Calculated properties

[r2SCAN] LaB2C2 in P4/mbm: resistivity times mean free path along worst axis = 27.0 ×10⁻¹⁶ Ω m²
[r2SCAN] Ba3Pt2Sn4 intermetallic in C2/m: resistivity times mean free path along worst axis = 64.8 ×10⁻¹⁶ Ω m²
[r2SCAN+rVV10] platinum iridium telluride (PtIrTe4) in P2/m: resistivity times mean free path along worst axis = 37.7 ×10⁻¹⁶ Ω m²
[r2SCAN] La6PdCu intermetallic in I4/mmm: resistivity times mean free path along worst axis = 61.3 ×10⁻¹⁶ Ω m²
[r2SCAN] zirconium cobalt carbide (Zr4CoC2) in Cmcm: resistivity times mean free path along worst axis = 61.6 ×10⁻¹⁶ Ω m²
[r2SCAN] Ti3PdAl4 intermetallic in P4/mmm: resistivity times mean free path along worst axis = 16.2 ×10⁻¹⁶ Ω m²
[r2SCAN] VMnFe2 intermetallic in P4/mmm: resistivity times mean free path along worst axis = 10.8 ×10⁻¹⁶ Ω m², spin polarisation of current = 7 %
[r2SCAN] BaIrZn3 intermetallic in P4/nmm: resistivity times mean free path along worst axis = 17.3 ×10⁻¹⁶ Ω m²
[r2SCAN] Ti5ZnIn2 intermetallic in I4/mmm: resistivity times mean free path along worst axis = 39.8 ×10⁻¹⁶ Ω m²
[r2SCAN] WCrMn2Fe2Al2 in P-4m2: resistivity times mean free path along worst axis = 47.6 ×10⁻¹⁶ Ω m²
[r2SCAN] NiRuIr2 intermetallic in P4/mmm: resistivity times mean free path along worst axis = 6.38 ×10⁻¹⁶ Ω m², spin polarisation of current = -3 %
[r2SCAN] Mg2HfSn intermetallic in P4/mmm: resistivity times mean free path along worst axis = 16.5 ×10⁻¹⁶ Ω m²
[r2SCAN] thallium lead iridium oxide (TlPbIrO4) in Imma: resistivity times mean free path along worst axis = 222 ×10⁻¹⁶ Ω m²
[r2SCAN] Sc2TiRh5Si2 in P4/mbm: resistivity times mean free path along worst axis = 70.2 ×10⁻¹⁶ Ω m²
[r2SCAN] Cr2RuRh intermetallic in Cm: resistivity times mean free path along worst axis = 20.8 ×10⁻¹⁶ Ω m², spin polarisation of current = 4 %
[r2SCAN] Sc6Ni5Al intermetallic in Cmmm: resistivity times mean free path along worst axis = 11.9 ×10⁻¹⁶ Ω m²
[r2SCAN] Ca8Pd2Sn intermetallic in C2/m: resistivity times mean free path along worst axis = 48.7 ×10⁻¹⁶ Ω m²
[r2SCAN] magnesium aluminum silicide (Mg2AlSi2) in P-1: resistivity times mean free path along worst axis = 25.1 ×10⁻¹⁶ Ω m²
[r2SCAN] La6CoRu intermetallic in R-3: resistivity times mean free path along worst axis = 29.5 ×10⁻¹⁶ Ω m²
[r2SCAN] lanthanum magnesium iridium oxide (La2MgIrO6) in R-3: resistivity times mean free path along worst axis = 202 ×10⁻¹⁶ Ω m², spin polarisation of current = -100 %
[r2SCAN] YScAg2 in P4/mmm: resistivity times mean free path along worst axis = 12.9 ×10⁻¹⁶ Ω m²
[r2SCAN] ZrCu2Zn10 intermetallic in Fmmm: resistivity times mean free path along worst axis = 18.9 ×10⁻¹⁶ Ω m²
[r2SCAN] Sc2AgAl2 in C2/m: resistivity times mean free path along worst axis = 26.3 ×10⁻¹⁶ Ω m²
[r2SCAN] Mg3Au4Zn4 in Immm: resistivity times mean free path along worst axis = 13.7 ×10⁻¹⁶ Ω m²